DFT results

triclinic Sr4TiN4 (strontium titanium nitride) (space group P-1, triclinic) by DFT-r2SCAN => single-crystal elastic constant C24 11.5 GPa, single-crystal elastic constant C25 14.8 GPa, single-crystal elastic constant C26 5.8 GPa, single-crystal elastic constant C34 -10.7 GPa, single-crystal elastic constant C35 -12.5 GPa, single-crystal elastic constant C36 3.5 GPa
monoclinic La3AuAl3 intermetallic (space group C2/m, monoclinic) by DFT-r2SCAN => single-crystal elastic constant C46 1.7 GPa